Simulation summary

r2SCAN+SOC run on Hg2ZnS3 (space group Cmc21) finished: valence-band spin splitting = 1 meV, linear spin-splitting coefficient for holes = 0.14 eV Å, spin-splitting energy ΔE (CB) = 0.00 meV, conduction-band spin-splitting coefficient α = 0.05 eV Å
r2SCAN+U run on thallium cerium cadmium bromide TlCeCdBr6 (space group P-31c) finished: per-atom electron population of the occupied Tl(6s) states = 2.0, centroid of the occupied Tl 6s PDOS (E_VBM = 0) = -4.01 eV, per-atom electron population of the occupied Tl(6p) states = 0.7, per-atom electron population of the occupied Ce(5d) states = 1.6, per-atom electron population of the occupied Ce(4f) states = 1.2, centroid of the occupied Ce 4f PDOS (E_VBM = 0) = -0.12 eV
r²SCAN run on indium gallium aluminum arsenide InGa2AlAs4 (space group P-42m) finished: lowest zone-centre optic mode frequency (negative when imaginary) = 66.26 cm-1, κl,avg (300 K) = 23.73 W m⁻¹ K⁻¹, lattice thermal conductivity perpendicular to the c axis at room temperature = 23.43 W m⁻¹ K⁻¹, κL,c(300 K) = 24.33 W m⁻¹ K⁻¹, average κL at room temperature (isotopically pure) = 23.96 W m⁻¹ K⁻¹
PBEsol run on Ga2S2Te (space group I41md), -3% biaxial strain in the (110) plane (remark: doubtful: two programs disagree under PBEsol) finished: ΔE vs. the undeformed cell = 8.748 meV atom⁻¹
r²SCAN run on K3CaHP2O8 (space group C2/m), (001) surface, ending in half a plane of KH over O, from the bulk band edges finished: surface electron affinity = -0.34 eV
r²SCAN run on Al2C3Ti5 MAX phase, isolated Co impurity (remark: it replaces Al) finished: E_sol at the solubility limit = 1.79 eV, volume change = -3.0 Å³ per solute atom, solute magnetic moment = 1.9 μB
r2SCAN+SOC run on zinc silicon nitride (ZnSiN2) (space group I-42d), valence-band holes finished: Seebeck coefficient S at room temperature and doping concentration 1e+18 cm⁻³ = 647 μV/K, Seebeck coefficient S at room temperature and doping concentration 1e+19 cm⁻³ = 450 μV/K, Seebeck coefficient S at room temperature and doping concentration 1e+20 cm⁻³ = 257 μV/K, Seebeck coefficient S at room temperature and doping concentration 1e+21 cm⁻³ = 106 μV/K
r²SCAN run on cubic indium phosphide (space group F-43m), Be replacing In next to C replacing P finished: metastable (2+/+) charge transition level above the VBM = -0.02 eV